Simulation summary

| compound | symmetry | functional | result |
|---|---|---|---|
| aluminum monoxycarbide | P-4m2 | PBE+D3(BJ) | volume of the unit cell (Z = 1) 44.52 Å³ |
| Cd2 In1 N1 | P63/mmc | PET-MAD-S 1.6 (machine-learned potential) | cell volume V 148.3 Å³; number of formula units Z 2; volume per atom 18.54 Å³ |
| Si1 Ta1 Ti1 | P-62m | HISS | unit cell volume (Z = 3) 138.6 Å³ |
| Ca1 In2 Ni1 | Cmcm | r2SCAN+rVV10 | unit cell volume 335.5 Å³; number of atoms in the cell 16 |
| B6 Nb2 Sc1 | P6/mmm | r2SCAN+rVV10 | cell volume V (Z = 1) 83.88 Å³ |
| HfTi3C4 | C2/m | GFN1-xTB (tight binding) | unit cell volume (16 atoms) 166.0 Å³ |
| As1 Ga3 P1 Sb1 | Imm2 | PET-OMAD-S (machine-learned potential) | volume of the conventional unit cell (Z = 2) 282.8 Å³; volume per atom 23.57 Å³ |
| Cr1 N4 Nb1 V2 | R3m | PBEsol | unit cell volume (hexagonal axes, 24 atoms) 215.5 Å³ |
| Cu3Au-type HfRh3 | - | r2SCAN+rVV10 | unit cell volume (Z = 1) 59.56 Å³; volume per atom 14.89 Å³ |
| H8 Li3 N4 Na1 | I-4 | HSE06+D3 | cell volume (32 atoms) 268.2 Å³ |
| In4N2PSb | Cm | LDA | volume of the conventional unit cell 346.2 Å³; number of formula units Z 2; volume per atom 21.64 Å³ |
| CaZnAl | Imma | SCAN+rVV10 | unit-cell volume (Z = 4) 239.3 Å³ |